With r²SCAN+rVV10, we obtain for non-crystalline Se62S27P11 (remark: a learned potential made the glass) a harmonic specific heat at 100 K of 0.257 J g⁻¹ K⁻¹, a harmonic specific heat at 150 K of 0.311 J g⁻¹ K⁻¹, a harmonic specific heat at 200 K of 0.343 J g⁻¹ K⁻¹, a harmonic specific heat at 250 K of 0.362 J g⁻¹ K⁻¹, a harmonic specific heat at room temperature of 0.374 J g⁻¹ K⁻¹ and a harmonic specific heat at 400 K of 0.388 J g⁻¹ K⁻¹.